At the DFT-r2SCAN level, Ag2SeO3 in P2_1/c, #14 shows a phonon contribution to the entropy (T = 50 K) of 40.8 J/(mol K), a phonon contribution to the entropy (T = 100 K) of 88.2 J/(mol K), a phonon contribution to the entropy (T = 200 K) of 155.4 J/(mol K), a phonon contribution to the entropy (T = 298 K) of 202.8 J/(mol K), a phonon contribution to the entropy (T = 600 K) of 297.0 J/(mol K) and a phonon contribution to the entropy (T = 1000 K) of 370.8 J/(mol K). Experiment gives Ag2SeO3 (P21/c) a standard entropy of 55 cal/(mol K) (298 K).
At the PBEsol+DMFT level, Ti3Cr2Si2C7 in R3m, #160 shows an electronic specific heat coefficient of 27.30 mJ/(mol K²).
According to PBEsol+DMFT, TaVSe5 (tantalum vanadium selenide) in P-1, #2 has an electronic specific heat coefficient of 14.630 mJ/(mol K²).
At the PBEsol+DMFT level, a (10-10) slab of LaPtPdIn intermetallic in P6_3mc, #186 (4.0 Å film) shows an electronic specific heat coefficient of 8.296 mJ/(mol K²).
According to PBEsol+DMFT, CoSe2 (cobalt selenide) in C2/m, #12 has an electronic specific heat coefficient of 2.886 mJ/(mol K²). In experiments on CoSe2 (phase not stated), the Sommerfeld coefficient is 11.01 mJ/(mol K²) (polycrystal).
According to r²SCAN+rVV10, K2PtBr4 (potassium platinum bromide) in P4/mmm, #123 has a CV,m at 50 K of 88.2 J/(mol K), a CV,m at 100 K of 137.9 J/(mol K), a CV,m at 200 K of 163.8 J/(mol K), a CV,m at 298 K of 169.4 J/(mol K), a CV,m at 600 K of 173.6 J/(mol K) and a CV,m at 1000 K of 174.3 J/(mol K).
According to DFT-r2SCAN, cubic PbF2 has a lowest optical phonon frequency at Γ (imaginary shown as negative) of 113.8 cm⁻¹, a direction-averaged CLTE at room temperature of 25.09 ppm/K, a Grüneisen γ(300 K) of 2.609, a Cp at room temperature of 74.94 J/(mol K) and an entropy at 298.15 K of 110.10 J/(mol K). As measured, it has a linear thermal expansion coefficient of 29 10⁻⁶/K (cubic, single crystal), a Grüneisen parameter of 2.08 (fluorite, thermal expansion data), a heat capacity of 74.266 J/(mol K) (β, 298.15 K) and a standard entropy of 114.43 J/(mol K) (beta).
According to PBEsol+DMFT, CuNi2Si (copper nickel silicide) in I4/mcm, #140 (on the lattice of PtNi2Si) has an electronic specific heat coefficient of 5.952 mJ/(mol K²).
At the DFT-r2SCAN level, Rh2AgGa2 intermetallic in P4/mbm, #127 shows a distance to the convex hull of 96 meV per atom, an energy of cohesion of 4.37 eV/atom, a N(EF) of 0.35 per eV per atom, a band-structure Sommerfeld coefficient γ_band of 4.05 mJ/(mol K²) and a volumetric mass density of 10.19 g/cc.
According to DFT-r2SCAN, TiFePtAl intermetallic in F-43m, #216 has a distance to the convex hull of 0.0 meV per atom, an energy of cohesion of 5.42 eV/atom, a N(EF) of 0.31 per eV per atom, a band-structure Sommerfeld coefficient γ_band of 2.92 mJ/(mol K²), a volumetric mass density of 9.73 g/cc and a heat of formation with spin-orbit effects included of -0.758 eV/atom.
According to DFT-r2SCAN, Mn2Pt9Sb (manganese platinum antimonide) in P4/mmm, #123 has a distance to the convex hull of 32 meV per atom, an energy of cohesion of 5.42 eV/atom, a N(EF) of 0.71 per eV per atom, a band-structure Sommerfeld coefficient γ_band of 20.0 mJ/(mol K²), a volumetric mass density of 17.71 g/cc and a heat of formation with spin-orbit effects included of -0.377 eV/atom.
According to DFT-r2SCAN, Ag6Au5Ga in C2/m has a distance to the convex hull of 43 meV per atom, an energy of cohesion of 3.15 eV/atom, a N(EF) of 0.27 per eV per atom, a band-structure Sommerfeld coefficient γ_band of 7.6 mJ/(mol K²), a volumetric mass density of 13.66 g/cc and a heat of formation with spin-orbit effects included of -0.053 eV/atom.
At the DFT-PBEsol level, VIr3 in Pm-3m shows a lowest optical phonon frequency at Γ (imaginary shown as negative) of 124.2 cm⁻¹, a direction-averaged CLTE at room temperature of 6.598 ppm/K, a Grüneisen γ(300 K) of 2.426, a Cp at room temperature of 97.40 J/(mol K) and an entropy at 298.15 K of 130.48 J/(mol K).
At the DFT-r2SCAN level, SnP3 (tin phosphide) in R-3m, #166 shows an energy of cohesion of 3.38 eV/atom, a N(EF) of 0.21 per eV per atom, a band-structure Sommerfeld coefficient γ_band of 2.00 mJ/(mol K²), a volumetric mass density of 4.13 g/cc and a heat of formation with spin-orbit effects included of -0.022 eV/atom. In experiments on it, the density is 4.1 g/cm³ (273 K).
According to PBEsol+DMFT, FeIr5 in Cmmm has an electronic specific heat coefficient of 24.066 mJ/(mol K²).
At the DFT-r2SCAN level, ZnGaAlS4 (zinc gallium aluminum sulfide) in I-4, #82 shows a CV,m at 50 K of 33.6 J/(mol K), a CV,m at 100 K of 78.4 J/(mol K), a CV,m at 200 K of 131.6 J/(mol K), a CV,m at 298 K of 151.9 J/(mol K), a CV,m at 600 K of 168.7 J/(mol K) and a CV,m at 1000 K of 172.2 J/(mol K).